Calculated properties

1. Ca2In5Bi (space group Pbam): DFT-r2SCAN E_form -0.43 eV/atom
2. La6 S2 Se1 Te3 (space group C2/m, no. 12): r2SCAN+rVV10 E_form -2.12 eV/atom
3. HfVN2 (space group P-6): DFT (LDA) (remark: doubtful: it includes the strain energy of another functional's geometry) E_form -1.81 eV/atom
4. Ca1 Sn2 Y1 (space group Pmc21, no. 26): DFT-r2SCAN E_form -0.74 eV/atom
5. Cr2 Ni1 O7 (space group P21/c, no. 14): r2SCAN+U E_form -1.54 eV/atom
6. Ag1 K1 O4 P1 (space group Pna21, no. 33): DFT-r2SCAN E_form -1.81 eV/atom
7. Ag2 Ca2 Sr1 (space group I4/mmm, no. 139): DFT-r2SCAN E_form -0.18 eV/atom
8. Sr2Zn3Ga4Pb (space group P-4m2): AM05 (remark: doubtful: it includes the strain energy of another functional's geometry) E_form -0.30 eV/atom
9. Ba1 O1 Sb2 Sr3 (space group I4mm, no. 107): r2SCAN+rVV10 E_form -1.86 eV/atom
10. Cu1 La3 O5 (space group P3m1, no. 156): DFT-r2SCAN E_form -3.13 eV/atom
11. Ca6 Co3 Fe1 O12 (space group C2, no. 5): r2SCAN+U E_form -2.44 eV/atom
12. Lu5 Ti1 Zn6 (space group Immm, no. 71): MACE-MPA-0 (machine-learned potential) E_form -0.29 eV/atom
13. B3 Ba3 Fe1 O9 (space group R-3, no. 148): r2SCAN+U E_form -2.86 eV/atom
14. Ba3 In1 P4 W1 (space group P21/m, no. 11): DFT-r2SCAN E_form -0.90 eV/atom
15. Sr2CaSbO6 (space group P21/c): DFT-r2SCAN E_form -2.53 eV/atom
16. In1 Mn2 Pd5 (space group Pbam, no. 55): DFT-r2SCAN E_form -0.53 eV/atom